Computed values

Pb2SeS [P4/mmm] was studied in LDA, where its enthalpy of mixing ΔH_mix from the Fm-3m end members PbSe and PbS equals 12.34 meV/atom.